Computed values

glassy Ge–Se (32 at.% Ge and 68 at.% Se) by r2SCAN+rVV10 (remark: a learned potential made the glass) -> density 4.142 g/cm³, Young's modulus 15.626 GPa, mean coordination 2.640, mean bond length 2.380 Å, formation energy -0.193 eV/atom